Computed values

ZrH2(101) on an Au(111) substrate, fit 3; r²SCAN+rVV10; ideal work of separation (W_sep) 2.26 J m-2; minimum distance across the interface d_min 2.14 Å; Φ(film) − Φ(substrate) -1.40 eV